DFT results

When Cu₆Mn₁₃Al₅Te₂₄ (space group C222, orthorhombic) is calculated with a learned potential, at 300 K with vibrations, on a structure that the potential relaxed and DFT didn't, the volume at 300 K with vibrations by a learned potential is 29.65 Å³ per atom.